DFT results

HISS predicts that a (111)-oriented BaBi3 surface in Pm-3m, no. 221 (5.8 Å thick layer) (remark: doubtful) has a density of states within about 0.2 eV of the Fermi energy of 0.319 states/eV per atom.
DFT (r2SCAN) predicts that Ti3Ni2Pd in P4/mmm has a spectral position of the reflectivity minimum of 550 nm and a reflectance at the dip minimum of 42 %.
r2SCAN+rVV10 predicts that Ac2PaRb2S6 in C2/m, no. 12 has a heat of formation of -2.08 eV atom⁻¹.
DFT (r2SCAN) predicts that rhombohedral perovskite Br3CsGe has a n_o of 2.261 and a refractive index for light polarized along the c axis of 2.234.
r2SCAN+rVV10 gives La6RhSe5 in C2/m an interband ε_2 averaged over 800–2500 nm of 25.
hybrid DFT (HSE06) predicts that B2CdO6Pb in R-3, no. 148 has a calculated electronic band gap of 2.83 eV.
r2SCAN+rVV10 predicts that CrS3Tl3 in P21/m, no. 11 has a largest sphere-integrated spin magnetisation of 2.79 μB.
DFT (r2SCAN) gives Al2Pt5Zn in Cmmm, no. 65 a reflectance at a wavelength of 450 nm of 59 %, a reflectance at a wavelength of 550 nm of 56 %, a reflectance at a wavelength of 633 nm of 57 % and a reflectance at a wavelength of 650 nm of 58 %.
r2SCAN shifted to the HSE06 gap predicts that Al2Ba3Cu2F16 in P21, no. 4 has a threshold energy for direct absorption of 1 per micrometer of 5.10 eV, a calculated onset–gap separation (E_onset − E_gap) of 0.01 eV, a threshold energy for direct absorption of 10 per micrometer of 8.08 eV, a linear absorption coefficient (direct transitions, 589 nm) of 0.00 per μm and an ideal solar cell efficiency for a 0.5 μm thick absorber with direct absorption only of 0.0 %.
DFT (r2SCAN) predicts that GaIn3O6 in R3, no. 146 has a heat of formation of -1.87 eV atom⁻¹.
r2SCAN+rVV10 gives Li18(AsO5)(AsO4)5 in P1 a K_0 of 71 GPa.
DFT (r2SCAN) predicts that AgCaSr in I4mm, no. 107 has a mean net atomic charge of Sr from Bader analysis of 1.09 e, a mean net atomic charge of Ca from Bader analysis of 0.74 e and a mean net atomic charge of Ag from Bader analysis of -1.83 e.